Compound & Space group & Theory & Result \\
\hline
CaAuGa2Al & Imm2 & r2SCAN & field gradient Vzz (Ca) 1.88 ×10²¹ V/m²; field gradient's asymmetry (Ca) 0.07; quadrupole coupling size (Ca) 1.85 MHz; highest NQR line (Ca) 0.397 MHz; field gradient Vzz (Al) -1.61 ×10²¹ V/m²; field gradient's asymmetry (Al) 0.16 \\
Co1 Ga5 Sm1 & No. 123 & r2SCAN & formation energy -0.45 eV/atom \\
BaCa4Co2N4 & P4/ncc & r2SCAN & bulk modulus 71 GPa \\
Co1 I1 Mg1 O6 & No. 149 & r2SCAN & energy above hull 0.0 meV/atom; cohesive energy 3.99 eV/atom; density 5.37 g/cm³; formation energy with spin-orbit coupling -1.231 eV/atom \\
Sc4CuZnGa2 & R-3m & LDA (VWN) & density of states within about 0.2 eV of the Fermi level 0.809 states/eV per atom \\
Fe2O(CO3)2 & C2/c & r2SCAN+U+rVV10 shifted to the HSE06 gap & onset of direct absorption at 1 per μm 4.12 eV; computed onset above band gap 0.08 eV; onset of direct absorption at 10 per μm 4.32 eV; direct absorption at 589 nm 0.00 per μm; efficiency of an ideal solar cell 0.5 μm thick by direct absorption 0.0 % \\
MgS(100) deposited on CuAlS$_2$(110) & - & r2SCAN+rVV10 with HSE06 band edges & valence offset (film less substrate) -1.45 eV; conduction offset (film less substrate) -0.747 eV \\
Ba3 Bi1 La1 S6 & No. 167 & r2SCAN+rVV10 & elastic constant (C11) 78.9 GPa; elastic constant (C12) 31.9 GPa; elastic constant (C13) 30.1 GPa; elastic constant (C33) 99.9 GPa; elastic constant (C44) 29.8 GPa; elastic constant (C14) 4.8 GPa \\